HSE predicts that a substitutionally disordered alloy of CuAl0.1Sc0.9O2 (#166) has a bandgap calculated with spin–orbit coupling (SOC) of 3.56 eV, a theoretical smallest direct gap of 3.65 eV and a theoretical bowing parameter b of the energy gap of 0.75 eV.
r²SCAN predicts that Gd3Se4O12F (#186) has a compression modulus of 53 GPa.